At the r²SCAN+rVV10 level, Hf2Te3 [R-3] shows a total magnetic moment of 0.00 μB per formula unit. At the r2SCAN level, K$_2$Ta$_4$Cr$_2$O$_{13}$ [C2/m] (remark: another spin order may be lower) shows a total magnetic moment of 8.00 μB per formula unit.